| formula | space group | system | theory | result |
|---|---|---|---|---|
| AgCuHgSe4Si | I-4, #82 | T = 300 K | DFT (r2SCAN) | a-axis lattice thermal conductivity 0.67 W/m-K; κph ∥ b 0.67 W/m-K; lattice thermal conductivity κl in the c direction 0.56 W/m-K |
| Al2(SeO3)3 | P63/m | at 300 K | DFT (r2SCAN) | lattice component of thermal conductivity (κl) 6.2 W/m-K; isotope-pure lattice thermal conductivity (LTC) 6.3 W/m-K; lattice thermal conductivity κL for 100 nm grains 3.9 W/m-K; thermal diffusivity of the lattice 2.8 mm²/s; CV/V 2.22 MJ/(m³ K); mode-heat-capacity-weighted average anharmonic linewidth as a percentage of frequency 2.0 |